[r2SCAN meta-GGA] Fe6RuIr in P-3m1, 2 + 2 superlattice: density ρ = 11.92 g/cm3, average distance from each atom to its closest neighbor = 2.433 angstrom, length of lattice vector a = 5.050 angstrom, unit-cell parameter c = 7.926 angstrom, mean nearest-neighbour (NN) distance of iridium for a coordination number of 12 = 2.514 angstrom, mean nearest-neighbour (NN) distance of ruthenium for a coordination number of 12 = 2.508 angstrom
[LAK] Mo₄TaTi in F4̄3m: electronic DOS in a window of about ±0.2 eV centered on the Fermi energy = 0.569 states/eV per atom
[M11] Cd₂SSeTe₂Zn₂ in C2, 1/1 superlattice: calculated band gap Eg = 6.23 eV
[r2SCAN with spin–orbit coupling] NdScO3 in Pnma, holes: Seebeck coefficient (1e+18 cm⁻³ doping, 300 K) = 695 uV/K, Seebeck coefficient (1e+19 cm⁻³ doping, 300 K) = 497 uV/K, Seebeck coefficient (1e+20 cm⁻³ doping, 300 K) = 306 uV/K, Seebeck coefficient (1e+21 cm⁻³ doping, 300 K) = 143 uV/K
[HSE06 with spin–orbit coupling] Ba₈O₁₄PtSi₂ in C2/m, electrons as charge carriers: Seebeck coefficient (1e+18 cm⁻³ doping, 300 K) = -702 uV/K, Seebeck coefficient (1e+19 cm⁻³ doping, 300 K) = -503 uV/K, Seebeck coefficient (1e+20 cm⁻³ doping, 300 K) = -304 uV/K, Seebeck coefficient (1e+21 cm⁻³ doping, 300 K) = -97 uV/K
[a dielectric-dependent hybrid with spin–orbit coupling] β-Al₁.₅Ga₀.₅O₃/β-Al₀.₅Ga₁.₅O₃ heterojunction on β-Al₀.₂₅Ga₁.₇₅O₃(010) (remark: this method failed a lab check: barrier for holes): ΔEv (β-Al₁.₅Ga₀.₅O₃ relative to β-Al₀.₅Ga₁.₅O₃) = -0.199 eV
[r2SCAN meta-GGA] GeInLa in Cmcm: average Bader volume of La = 24.4 Å³, average Bader volume of In = 29.5 Å³, average Bader volume of Ge = 29.5 Å³
[r2SCAN meta-GGA] amorphous silicon scandium titanium oxynitride (Sc/(Si+Sc+Ti) = 0.24, Ti/(Si+Sc+Ti) = 0.06, N/(N+O) = 0.37) (remark: a learned potential made the glass): formation energy per atom (ΔEf) = -2.335 eV atom⁻¹
[AM05] α-titanium, +1% strain applied along the [112̄0] axis: lowest q = 0 optical phonon frequency ν_opt (minus sign if imaginary) = 128.5 cm^-1
[r2SCAN+rVV10] La₆P₂SbSe₃ in C2/m: La 5d partial density of states at the Fermi level per eV per La atom = 0.58, La 4f partial density of states at the Fermi level per eV per La atom = 0.095, Sb 5s partial density of states at the Fermi level per eV per Sb atom = 0.002, Sb 5p partial density of states at the Fermi level per eV per Sb atom = 0.10, P 3p partial density of states at the Fermi level per eV per P atom = 0.050, Se 4p partial density of states at the Fermi level per eV per Se atom = 0.058
[AM05] Ba₂CaO₆Ru in I4/m (remark: not the ground state): electronic DOS in a window of about ±0.4 eV centered on the Fermi energy = 0.445 states/eV per atom, spin polarization P close to the Fermi level = 48.55 %, maximum local spin moment = 1.102 μ_B
[r2SCAN meta-GGA] Heusler GeNi₂Zn: vib. free energy (50 K) = 28 meV per atom, vib. free energy (100 K) = 24 meV per atom, vib. free energy (200 K) = 3 meV per atom, vib. free energy (298 K) = -28 meV per atom, vib. free energy (600 K) = -168 meV per atom, vib. free energy (1000 K) = -413 meV per atom